{"formula": "Ga₁₃C₂", "sg": "R3̄m, no. 166", "xc": "PBEsol", "bulk modulus [GPa]": 73}
{"formula": "NaLi₂Rh₃O₆", "sg": "R3̄, no. 148", "xc": "MACE-MPA-0+D3(BJ) (machine-learned potential)", "bulk modulus [GPa]": 107}